## La2CI (P63/mmc)
r2SCAN meta-GGA results
density: 6.33 g/cm3
cohesive energy: 5.09 eV/atom
DOS at EF: 0.54 per eV per atom

## PdAuCu6 (Fm-3m)
DFT (PBEsol) results
mean density of states in a window of roughly ±0.4 eV centred on EF: 0.267 states/eV per atom
VRH shear modulus G: 65.38 GPa
polycrystalline Young's modulus (Hill): 174.3 GPa
highest Γ-point phonon frequency of the simulation cell: 250.9 1/cm
alloy formation enthalpy from the Pm-3m parent compounds AuCu3 and PdCu3: -6.321 meV/atom
polycrystalline Poisson's ratio ν (Hill average): 0.333

## K4BaBi2 (R3m)
r2SCAN meta-GGA results
formation energy: -0.7 eV/atom

## KPd3Bi2 (P6/mmm)
r2SCAN meta-GGA results
formation energy: -0.3 eV/atom

## Ca2GaSi3 (P3m1)
r²SCAN+rVV10 results
density: 3.14 g/cm3
formation energy with respect to competing phases: 37 meV/atom
cohesive energy: 4.11 eV/atom
DOS at EF: 0.33 per eV per atom

## SrRh2 (Fd-3m)
DFT (PBEsol) results
mean density of states in a window of roughly ±0.2 eV centred on EF: 1.138 states/eV per atom
VRH shear modulus G: 44.90 GPa
polycrystalline Young's modulus (Hill): 120.3 GPa
second-order elastic constant C11: 175.7 GPa
second-order elastic constant C12: 99.37 GPa
second-order elastic constant C44: 50.04 GPa

## AcBiTe (P21/m)
r²SCAN+rVV10 results
density: 8.84 g/cm3
formation energy with respect to competing phases: -100 meV/atom
cohesive energy: 4.40 eV/atom
DOS at EF: 0.01 per eV per atom

## Pb2SnF6 (P4/nmm)
r2SCAN meta-GGA results
atomic volume: 17 Å^3/atom